Calculated properties

With r2SCAN, we obtain for Sr2RhCuZn6 [Fm-3m] an energy above the ground-state hull of 87 meV atom⁻¹, an atomisation energy per atom of 2.40 eV/atom, a density of states at the Fermi level of 0.30 per eV per atom, a bare Sommerfeld coefficient of 7.1 mJ/(mol K²) and a density of 5.77 g/cc. With r2SCAN+rVV10, we obtain for monoclinic C2H8CaO6P2 [C2/c] a vibrational entropy at 50 K of 21 J/(mol K), a vibrational entropy at 100 K of 68 J/(mol K), a vibrational entropy at 200 K of 163 J/(mol K), a vibrational entropy at 298 K of 241 J/(mol K), a vibrational entropy at 600 K of 435 J/(mol K) and a vibrational entropy at 1000 K of 618 J/(mol K). Calculations on tetragonal intermetallic MnGa2 [P4/mmm] with r2SCAN yield a vibrational entropy at 50 K of 9.3 J/(mol K), a vibrational entropy at 100 K of 31.5 J/(mol K), a vibrational entropy at 200 K of 70.5 J/(mol K), a vibrational entropy at 298 K of 97.5 J/(mol K), a vibrational entropy at 600 K of 147.9 J/(mol K) and a vibrational entropy at 1000 K of 185.7 J/(mol K). With r2SCAN, we obtain for orthorhombic CuTbB5O10 [Ibam] a vibrational entropy at 50 K of 14 J/(mol K), a vibrational entropy at 100 K of 54 J/(mol K), a vibrational entropy at 200 K of 146 J/(mol K), a vibrational entropy at 298 K of 230 J/(mol K), a vibrational entropy at 600 K of 435 J/(mol K) and a vibrational entropy at 1000 K of 624 J/(mol K).